rhombohedral Ag₂PtF₆ (space group R3̄) was studied in DFT (LDA) (remark: doubtful: it relaxed to a cell whose proportions differ from the given one's by over 8%), where its V/N equals 13 Å^3/atom.